DFT results

Cs2SrThO4 (P2/m, no. 10) by r2SCAN with spin–orbit coupling => valence spin splitting 0.00 meV, valence spin splitting coefficient α 0.00 eV Å, conduction spin splitting 0.00 meV, conduction spin splitting coefficient α 0.00 eV Å
Y2Ga3Si (Pmm2) by r2SCAN => mean Bader basin volume (Y) 16.6 Å³, mean Bader basin volume (Ga) 21.6 Å³, mean Bader basin volume (Si) 23.2 Å³